Computed values

Pt6AlSi2 (platinum aluminum silicide) in P-62m, (21-31) surface plane by r²SCAN => surface energy γ 1.49 J m-2
Co(0001) on Ti-ended Ti5Si3(0001) (Mn5Si3 structure) by r2SCAN+rVV10 (remark: this method failed its lab check) => work of separation W_sep 3.69 J m-2, work of adhesion (limited to the metal's work of cohesion) 3.69 J m-2, contact angle θ 63 degrees
C6H10N2Na2O10S2Zn in P2_1/c by r2SCAN+rVV10 => electric field gradient (EFG) Vzz at sulfur nuclei -2.79 ×10²¹ V/m², (Vxx − Vyy)/Vzz at the S site 0.11, abs(CQ) for S 4.68 MHz, maximum sulfur nuclear quadrupole resonance (NQR) frequency 2.34 MHz
intermetallic NiPd3Pt4 in C2/m by r²SCAN => d ln μ/d ln V of the magnetic moment μ 2.56, K 220 GPa